Computed values

Compound, Symmetry, System, Functional, Remark, Result
AgSr2Ge3, Fmmm, -, DFT (r2SCAN), -, EFG tensor eigenvalue V_zz for Ag 11.8 ×10²¹ V/m²; EFG asymmetry parameter η at the Ag site 0.04
tantalum(110)/InGa3N4(010) [wurtzite (11-20)] junction, -, -, r2SCAN+rVV10, -, shortest film–substrate distance 1.97 Å; interface dipole 0.68 eV
α-Al2O3, R-3c, Cl on O's site next to Ge on Al's site, hybrid DFT (HSE06), -, (2+/0) level relative to the valence band maximum 4.71 eV; (2+/0) level's depth below the conduction band minimum 3.40 eV; (0/-) level relative to the valence band maximum 7.00 eV; (0/-) level's depth below the conduction band minimum 1.11 eV; (-/2-) level relative to the valence band maximum 7.55 eV; (-/2-) level's depth below the conduction band minimum 0.55 eV
C10H10AuClN2S2, C2/c, -, r2SCAN+rVV10, -, electron effective mass along a direction 17° from [10−1] 3.2 mₑ; CB effective mass m_e* at 20° from the a* direction 4.0 mₑ; b-axis electron effective mass 5.0 mₑ
In2CuAsTe2, I-4m2, for T = 300 K, r2SCAN+rVV10, -, a-axis lattice thermal conductivity 9.8 W/m-K; LTC along the b-axis 9.8 W/m-K; c-axis phonon thermal conductivity k_ph 6.6 W/m-K
SnCa6O8, Fm-3m, interstitial calcium, hybrid DFT (HSE06), further charges may be stable, (2+/0) level relative to the valence band maximum 4.33 eV; (2+/0) level's depth below the conduction band minimum 0.58 eV
Bi2O2Te, I4/mmm, "Rh substituting for Bi, 1 in 10", DFT (LDA), -, electronic density of states near the Fermi level (within about 0.4 eV) 0.492 states/eV per atom; spin polarisation near the Fermi level -10.27 %; total spin magnetic moment of the cell 1.219 μB; maximum site-projected spin moment 0.523 μB
ordered Sr0.5Ca0.5ZrNSF, Pmm2, -, AFQMC on cohesion (with the RPA's size correction), -, atomisation energy per atom calculated with AFQMC 6.04 eV/atom; relative correlation contribution to the cohesive energy 32 %
GaB2As3, P63mc, fixed AlB2As3 cell, HSEsol, -, calculated VBM–CBM gap 0.48 eV
glassy Ga0.87Mg0.13O1.435, -, -, r2SCAN+rVV10, a learned potential made the glass, volumetric mass density 4.974 g/cm3; Young's modulus E 106.300 GPa; average cation coordination number 4.520; average bond length 1.903 Å; formation energy per atom -2.101 eV/atom
ordered SrSe0.75S0.25, R-3m, "lanthanum atom occupying a strontium lattice site, 6c site (0, 0, 0.38), most favorable growth conditions for this defect", r2SCAN+rVV10 with HSE06 band edges, further charges may be stable, ΔE_f(q = +1) with the Fermi energy at the VBM -2.28 eV; ΔE_f(q = -1) with the Fermi energy at the VBM 4.28 eV
A15 IrCr3, -, -, r2SCAN+D4, in its own antiferromagnetic order, net spin moment 0.00 μ_B/atom